Computed values

[r2SCAN+rVV10 shifted to the HSE06 gap] Rb₃GdI₄Br₂ (C2, no. 5): long-wavelength refractive index = 1.67, optical dielectric constant = 2.80, refractive index at 589 nm = 1.70, birefringence in the long-wavelength limit = 0.017, optical anisotropy Δn (589 nm) = 0.020, Abbe coefficient = 33
[r2SCAN shifted to the HSE06 gap] CdIrF₆ (R3̄, no. 148): long-wavelength refractive index = 1.67, optical dielectric constant = 2.79, refractive index at 589 nm = 1.83, birefringence in the long-wavelength limit = 0.037, optical anisotropy Δn (589 nm) = 0.256, photon energy at which the direct absorption coefficient reaches 1 μm⁻¹ = 2.11 eV
[r2SCAN+rVV10 shifted to the HSE06 gap] NHS2O4F2 (P21): long-wavelength refractive index = 1.55, optical dielectric constant = 2.39, refractive index at 589 nm = 1.56, birefringence in the long-wavelength limit = 0.063, optical anisotropy Δn (589 nm) = 0.066, Abbe coefficient = 78
[r2SCAN+U shifted to the HSE06 gap] LaCeAl2O6 (P4/mmm): long-wavelength refractive index = 2.00, optical dielectric constant = 4.01, refractive index at 589 nm = 2.03, birefringence in the long-wavelength limit = 0.000, optical anisotropy Δn (589 nm) = 0.000, Abbe coefficient = 49